* orthorhombic Sr$_{3}$ONF (space group #44): HSE06 formation energy -2.16 eV per atom
* trigonal ordered Li$_{3}$Sb$_{0.5}$As$_{0.5}$ (space group #164), superlattice with a 2 + 2 repeat: PBEsol+D3 formation energy -0.69 eV per atom
* monoclinic Pt$_{5}$Se$_{4}$ (space group #14): SCAN formation energy -0.44 eV per atom; vs measured: formation enthalpy -241.67 kJ/mol
* monoclinic Cu$_{2}$HgGeS$_{2}$Te$_{2}$ (space group #5): r2SCAN formation energy -0.24 eV per atom
* Ti5RhZn4 (space group P4/mmm): r2SCAN formation energy -0.34 eV per atom
* rhombohedral SrCo$_{2}$Ga (space group #166): r2SCAN formation energy -0.14 eV per atom
* orthorhombic AmPt (space group #63): r2SCAN formation energy -1.01 eV per atom
* triclinic NaYbP$_{2}$S$_{6}$ (space group #2): r2SCAN+D3 formation energy -1.00 eV per atom
* orthorhombic ordered Ca$_{2}$Pt$_{2}$Zn$_{0.5}$Cd$_{0.5}$ (space group #47), superlattice with a 1 + 1 repeat: PBEsol formation energy -0.81 eV per atom
* rhombohedral YAgSe$_{2}$ (space group #166): r2SCAN+rVV10 formation energy -1.31 eV per atom
* trigonal Hf$_{2}$C (space group #164): BEEF-vdW formation energy -0.67 eV per atom
* orthorhombic PtIrCu$_{2}$Al$_{2}$ (space group #42): r2SCAN+SOC formation energy -0.15 eV per atom
* trigonal ordered La$_{3}$In$_{0.5}$Al$_{1.5}$Se$_{7}$ (space group #143): r2SCAN formation energy -1.77 eV per atom
* triclinic Li$_{2}$PbO$_{2}$ (space group #2): r2SCAN formation energy -1.64 eV per atom
* orthorhombic ordered HgSe$_{0.25}$S$_{0.75}$ (space group #31): r2SCAN+rVV10 formation energy -0.20 eV per atom
* triclinic C$_{12}$H$_{12}$Cl$_{4}$N$_{10}$Zn (space group #2): r2SCAN+rVV10 formation energy -0.14 eV per atom